Ti$_5$C$_4$O [Immm] by PBEsol+DMFT -> electronic heat capacity coefficient γ 7.24 mJ/(mol K²)